{"formula": "Ti3S3Se2Te", "sg": "R3, no. 146", "case": "P = 1 GPa", "xc": "HSE06+D3(BJ)", "volume per atom [Å³/atom]": 19.5}